Simulation summary

compound  symmetry  functional  volume [A^3/atom]
SrNdGaO4  #107  r2SCAN  13.0
CuAu6Zn2  #12  r2SCAN  16.1
MgMnTi3O8  #160  r2SCAN+U  11.6
YAuAs2  #64  r2SCAN  20.6